DFT results

- Ta2Ni2GeSi (Pmc21): r2SCAN+rVV10 unit-cell volume 162.1 Å³, number of formula units Z 2
- SnGe (P63/mmc): AM05 (remark: doubtful: it relaxed to a cell whose proportions differ from the given one's by over 8%) unit cell volume 93.57 Å³, number of atoms in the cell 4, volume per atom 23.39 Å³
- quaternary Heusler CrFeCoGe: SevenNet-0 (machine-learned potential) volume of the unit cell 186.3 Å³, number of atoms in the cell 16, volume per atom 11.65 Å³
- TaNb2B6 (R-3m): DFT-PBE volume of the conventional unit cell (hexagonal axes, Z = 3) 249.3 Å³
- InClF2 (C2221): r2SCAN+rVV10 unit-cell volume (Z = 4) 269.8 Å³
- K2HfNbO6 (Fm-3m): DFT-r2SCAN volume of the unit cell (Z = 4) 537.3 Å³
- BeTe2 (Pa-3): DFT-PBE volume of the unit cell 278.8 Å³, number of atoms in the cell 12
- Al4Sb3As (P-43m): DFT-PBEsol cell volume V 219.9 Å³, number of formula units Z 1
- Na2RhO3 (C2/m): DFT-r2SCAN unit cell volume (Z = 4) 265.2 Å³
- copper: DFT-PBEsol unit cell volume (4 atoms) 44.90 Å³, volume per atom 11.23 Å³
- Mo3Ru5 (P-6m2): r2SCAN+D3(BJ) unit cell volume (Z = 1) 112.9 Å³, volume per atom 14.11 Å³
- Hf2TiSnO8 (Immm): SevenNet-l3i5 (machine-learned potential) volume of the unit cell 292.9 Å³, number of formula units Z 2, volume per atom 12.21 Å³
- La2TaReN6 (R3): r2SCAN+rVV10 unit cell volume (hexagonal axes, 30 atoms) 387.6 Å³
- LiSr4N2I3 (R-3m): r2SCAN+rVV10 unit cell volume (hexagonal axes, Z = 3) 791.4 Å³
- Y5IrPt2As2 (Cmcm): r2SCAN+rVV10 unit-cell volume (Z = 4) 914.0 Å³
- HfRuNiSi2 (I-4m2): MACE-MPA-0 (machine-learned potential) conventional cell volume 146.5 Å³, number of formula units Z 2